| formula | space group | theory | result |
|---|---|---|---|
| Fe47MgGe16 | I4/mmm, no. 139 | DFT-r2SCAN | unit-cell volume 1587 Å³; number of formula units Z 2; volume per atom 12.40 Å³ |
| wurtzite indium arsenide | P63mc, no. 186 | DFT (LDA) | unit-cell volume (Z = 2) 109.3 Å³ |
| Sn2In2Cu | C2/c, no. 15 | PET-OMAD-S (machine-learned potential) | unit-cell volume (Z = 4) 458.1 Å³ |
| PtRu2Nb | C2/m, no. 12 | WC | unit-cell volume (Z = 2) 117.4 Å³ |